Computed values

formula	space group	theory	result
Pb2BiTaO6	Amm2, No. 38	r²SCAN	unit-cell volume 337.3 Å³; number of atoms in the cell 20
HfZr2N4	Pnma, No. 62	r2SCANh	volume of the unit cell (Z = 4) 325.6 Å³; volume per atom 11.63 Å³
ordered W0.5Mo0.5Se3	P3m1, No. 156	PET-OMAD-S (machine-learned potential)	cell volume V (24 atoms) 718.3 Å³
ordered Ni3Ge0.5Si0.5	P4/mmm, No. 123	r²SCAN	volume of the unit cell (8 atoms) 85.68 Å³
K2Cu5(OH)4Cl8·2H2O	Pc	r2SCAN+U	unit cell volume 892.0 Å³; number of formula units Z 2; volume per atom 15.38 Å³
Mg10ZnCdO12	P-1	GGA-PBE	unit-cell volume (Z = 1) 240.3 Å³
VAu	Cmmm, No. 65	r2SCAN+SOC	volume of the conventional unit cell 121.8 Å³; number of formula units Z 4
NbZrV2Si4	Pmm2	r²SCAN	unit-cell volume 121.1 Å³; number of atoms in the cell 8; volume per atom 15.14 Å³
LiGa2SnBr5	Cmc21	r2SCAN+rVV10	unit cell volume 1021 Å³; number of atoms in the cell 36; volume per atom 28.36 Å³
Na2BrO(ClO2)	Pm, No. 6	r²SCAN	cell volume V 130.5 Å³; number of formula units Z 1
rutile-type FeF2	-	optB86b-vdW	unit-cell volume (Z = 2) 72.66 Å³
InAu7O4	C2/m	vdW-DF2	unit cell volume (Z = 2) 506.5 Å³; volume per atom 21.10 Å³
Sc2CoNiGa10	P4/mmm, No. 123	r²SCAN	cell volume (14 atoms) 221.6 Å³
SrNiF6	R-3	LDA+U	cell volume V (hexagonal axes, Z = 3) 282.9 Å³; volume per atom 11.79 Å³
cubic TiS2	-	r²SCAN	conventional cell volume 945.0 Å³; number of formula units Z 16
La5CoSi2	Pbam, No. 55	r²SCAN	unit-cell volume 449.3 Å³; number of atoms in the cell 16
Sr2Sn	Fm-3m, No. 225	r²SCAN	volume of the conventional unit cell 513.7 Å³; number of formula units Z 4
NiMoAlB2	C2/m, No. 12	r²SCAN	unit-cell volume 210.4 Å³; number of formula units Z 4
ZrRu4Zn2Ge	P4/mmm, No. 123	r²SCAN	volume of the conventional unit cell 114.7 Å³; number of formula units Z 1
LiCuSb2S4	P21/m, No. 11	r2SCAN+rVV10	volume of the conventional unit cell 339.2 Å³; number of atoms in the cell 16
La2PdIrIn4	Amm2, No. 38	r²SCAN	cell volume V (16 atoms) 377.4 Å³; volume per atom 23.59 Å³
Li2MnOF3	P41	r2SCAN+U	unit cell volume 286.7 Å³; number of atoms in the cell 28
In4AlP2Sb3	R3m, No. 160	PET-MAD-S 1.6 (machine-learned potential)	volume of the conventional unit cell (hexagonal axes) 899.8 Å³; number of formula units Z 3; volume per atom 29.99 Å³
LaThRu6B4	P6/mmm, No. 191	MACE-MPA-0 (machine-learned potential)	volume of the conventional unit cell (Z = 1) 167.1 Å³